Computed values

According to DFT-LDA, calcium chromium oxide (CaCrO4) (space group I4_1/amd, No. 141) has a volume of the unit cell of 308.9 Å³, a number of atoms in the cell of 24 and a volume per atom of 12.87 Å³.
According to PET-OMat-S (machine-learned potential), B2 PdMn (space group Pm-3m) (remark: not the ground state) has a unit cell volume of 30.42 Å³ and a number of atoms in the cell of 2.
According to r²SCAN+SOC, barium gold lead telluride (BaAu2PbTe4) (space group I222, No. 23) has a volume of the conventional unit cell (16 atoms) of 572.7 Å³.
According to r2SCAN meta-GGA, CaNi (space group Cmcm) has a unit-cell volume of 174.7 Å³ and a number of atoms in the cell of 8.
According to DFT-LDA, SnSO (space group P21212) has a unit cell volume of 216.7 Å³, a number of atoms in the cell of 12 and a volume per atom of 18.06 Å³.
At the r2SCAN meta-GGA level, La2Cu (space group Pnma) shows a volume of the unit cell (Z = 4) of 340.4 Å³ and a volume per atom of 28.37 Å³.
At the EAM (force field) level, the Pt-Pd-Fe compound PtPd3Fe4 (space group I4/mmm, No. 139) shows a cell volume (16 atoms) of 210.8 Å³.
According to r²SCAN+rVV10, C22H29BO4 (space group P1, No. 1) has a unit cell volume of 488.9 Å³ and a number of atoms in the cell of 56.
According to r2SCAN meta-GGA, KI3 (space group P4/mmm) has a unit cell volume of 200.6 Å³ and a number of formula units Z of 1.
According to PET-OMAD-S (machine-learned potential), the Ir-Rh compound Ir3Rh2 (space group I4/mmm, No. 139) has a unit cell volume (10 atoms) of 138.3 Å³ and a volume per atom of 13.83 Å³.
At the GGA-PBEsol level, SrSiO3 (space group Pna2_1, No. 33) shows a conventional cell volume of 338.7 Å³ and a number of formula units Z of 4.
At the PET-OMAD-S+D3(BJ) (machine-learned potential) level, Ga3PAsSb (space group P3m1, No. 156) shows a unit cell volume (24 atoms) of 548.7 Å³ and a volume per atom of 22.86 Å³.
According to r2SCAN meta-GGA, Ga2Al6N4Sb3As (space group Cm, No. 8) has a unit cell volume (32 atoms) of 585.8 Å³ and a volume per atom of 18.30 Å³.
According to SevenNet-0 (machine-learned potential), Mg2TiGeO6 (space group R3) has a volume of the unit cell (hexagonal axes, 30 atoms) of 310.1 Å³ and a volume per atom of 10.34 Å³.
According to rev-vdW-DF2, Ge2SSe (space group Pmn2_1, No. 31) has a unit cell volume of 178.4 Å³ and a number of formula units Z of 2.
At the r2SCAN meta-GGA level, Sr2Au3Ga (space group Pmm2) shows a unit cell volume (6 atoms) of 151.8 Å³ and a volume per atom of 25.30 Å³.
According to r2SCAN meta-GGA, MoZnGa3 (space group R-3m) has a cell volume V (hexagonal axes) of 301.2 Å³ and a number of formula units Z of 3.
According to PET-OMat-S (machine-learned potential), manganese aluminum telluride (MnAl2Te4) (space group I-42m, No. 121) has a unit cell volume of 450.9 Å³ and a number of formula units Z of 2.
According to PBE+D3(BJ), Sn5S8Se2 (space group P-3m1, No. 164) has a unit cell volume of 346.5 Å³, a number of formula units Z of 1 and a volume per atom of 23.10 Å³.
At the PET-OMat-S (machine-learned potential) level, the Hf-Fe-Ir-Ga compound HfFeIrGa (space group F-43m, No. 216) shows a cell volume of 237.1 Å³, a number of atoms in the cell of 16 and a volume per atom of 14.82 Å³.
At the AM05 level, RuRh3Al4 (space group P4/mmm) shows a unit cell volume (8 atoms) of 104.7 Å³.
At the GGA-PBEsol level, yttrium manganese boride (YMnB2) (space group Pnma, No. 62) shows a unit cell volume (16 atoms) of 180.5 Å³ and a volume per atom of 11.28 Å³.
At the r²SCAN+rVV10 level, strontium hafnium sulfide (SrHfS4) (space group P2_1, No. 4) shows a unit cell volume (Z = 2) of 250.0 Å³.
At the r2SCAN meta-GGA level, the Ti-Co-Al compound Ti2Co3Al (space group P6_3/mmc, No. 194) shows a unit cell volume (12 atoms) of 154.2 Å³ and a volume per atom of 12.85 Å³.